Calculated properties

Task: estimate the r²SCAN result for LiAlSi (F-43m).
Answer: total magnetic moment per formula unit 0.00 μB

Q: What does TPSS give for Cr2OTeI2 (Pmm2) (remark: another spin order may be lower)?
A: The total magnetic moment per formula unit is 6.10 μB.

Q: What does r²SCAN give for MnCo3 (I4/mmm)?
A: The total magnetic moment per formula unit is 9.06 μB.

Q: What does r²SCAN give for MoGaGe (Fdd2)?
A: The total magnetic moment per formula unit is 0.00 μB.